{"compound": "Be2(BO3)(OH)·H2O", "space_group": "Cc, no. 9", "method": "r²SCAN+rVV10", "mean electron mass [m_e]": 0.55}
{"compound": "Lu3O8", "space_group": "P-62m, no. 189", "system": "in the unit cell of U3O8", "method": "LDA+U", "density of states within about 0.4 eV of the Fermi level [states/eV per atom]": 1.652}
{"compound": "CeLi2N2", "space_group": "P-3m1, no. 164", "method": "DFT-r2SCAN", "static permittivity": 28.1}
{"compound": "RhSrF6", "space_group": "R-3, no. 148", "method": "DFT-r2SCAN", "electrons per atom (filled shells, Rh 4d)": 6.6, "band centre from the valence band top (filled shells, Rh 4d) [eV]": -3.32, "electrons per atom (filled shells, F 2p)": 5.6, "band centre from the valence band top (filled shells, F 2p) [eV]": -3.64}
{"compound": "CdSb2H4F16", "space_group": "P-1, no. 2", "method": "r²SCAN+rVV10", "volume [Å³/atom]": 12.0}
{"compound": "GaIr5V4", "space_group": "P4/mmm, no. 123", "method": "DFT-r2SCAN", "bulk modulus [GPa]": 268}
{"compound": "Tl2O", "space_group": "R-3m", "method": "r²SCAN+rVV10", "field gradient Vzz (O) [×10²¹ V/m²]": -1.34, "field gradient's asymmetry (O)": 0.00, "quadrupole coupling size (O) [MHz]": 0.826, "highest NQR line (O) [MHz]": 0.248}
{"compound": "Li4DyTm3S8", "space_group": "R-3m", "method": "DFT-r2SCAN", "energy of formation [eV/atom]": -2.14}
{"compound": "Al2InP2Sb", "space_group": "Cm, no. 8", "method": "PET-OMat-S (machine-learned potential)", "lowest optical phonon at the zone centre (negative if imaginary) [cm⁻¹]": 66.69, "mean lattice thermal conductivity at 300 K [W/(m K)]": 17.59, "mean lattice thermal conductivity at 300 K with a single isotope of each element [W/(m K)]": 17.70}
{"compound": "Tc2La2Cl", "space_group": "P63/mmc, no. 194", "method": "r²SCAN+rVV10", "interband ε2 (3 eV)": 19, "interband ε2 (5 eV)": 8.2}
{"compound": "PbSb2O6-type CaSb2O6", "space_group": "P-31m", "system": "interstitial O, in the growth that favours it most", "method": "r²SCAN with HSE06 band edges", "formation energy with Fermi level in mid gap [eV]": 3.12}
{"compound": "GaHo", "space_group": "Cmcm, no. 63", "method": "optB86b-vdW", "remark": "4f moments left out", "net moment [μB/atom]": 0.00}
{"compound": "Y2CI2", "space_group": "R-3m, no. 166", "method": "HSE06+D3", "net moment [μB/atom]": 0.00}
{"compound": "MnYSe3(100) surface", "space_group": "Pnma, no. 62", "system": "Se-terminated, with Y beneath", "method": "DFT-r2SCAN", "tensile surface stress averaged over directions [N/m]": 1.1}
{"compound": "VAlCa2O6", "space_group": "P21/c, no. 14", "method": "DFT-r2SCAN", "electron mass (along b) [m_e]": 1.7, "electron mass (at 13° from [10−1]) [m_e]": 1.8, "electron mass (at 22° from [101]) [m_e]": 1.9}
{"compound": "Cu2SrBaSi2", "space_group": "P-3m1, no. 164", "method": "DFT-PBEsol", "lowest optical phonon at the zone centre (negative if imaginary) [cm⁻¹]": 70.33, "resistivity from phonons at 300 K (in the basal plane) [μΩ cm]": 18.96, "resistivity from phonons at 300 K (along c) [μΩ cm]": 181.3, "electron-phonon coupling constant λ": 0.463, "electrons' mean free path at 300 K [nm]": 4.872}
{"compound": "In2ZnPdIr2Zr3", "space_group": "Amm2, no. 38", "method": "DFT-r2SCAN", "volume [Å³/atom]": 18.4}
{"compound": "Al5Ir6Mg", "space_group": "Immm, no. 71", "method": "DFT-r2SCAN", "bulk modulus [GPa]": 237}
{"compound": "TiLi2K2Te4", "space_group": "C222, no. 21", "method": "rev-vdW-DF2", "computed smallest direct gap [eV]": 0.928}
{"compound": "GaHoBr6", "space_group": "P-1, no. 2", "method": "r²SCAN+rVV10", "energy of formation [eV/atom]": -1.52}
{"compound": "Ti3VGa2", "space_group": "P-3m1", "method": "DFT-r2SCAN", "remark": "metallic, and in good metals electrons carry most of the heat", "bulk over shear modulus": 1.62, "longitudinal sound speed [km/s]": 6.20, "transverse sound speed [km/s]": 3.61, "mean sound speed [km/s]": 4.00, "Debye temperature [K]": 477, "minimum lattice thermal conductivity [W/(m K)]": 1.2}
{"compound": "InIr2La2", "space_group": "C2/c, no. 15", "method": "DFT-r2SCAN", "field gradient Vzz (La) [×10²¹ V/m²]": 11.3, "field gradient's asymmetry (La)": 0.81, "quadrupole coupling size (La) [MHz]": 56.1, "highest NQR line (La) [MHz]": 11.2, "field gradient Vzz (In) [×10²¹ V/m²]": -7.25, "field gradient's asymmetry (In)": 0.53}
{"compound": "Mo5Ta3", "space_group": "P4/mmm, no. 123", "method": "PET-MAD-S 1.6 (machine-learned potential)", "energy of formation [eV/atom]": -0.17}
{"compound": "MnYbSi", "space_group": "Pnma, no. 62", "method": "DFT-r2SCAN", "energy of formation [eV/atom]": -0.57}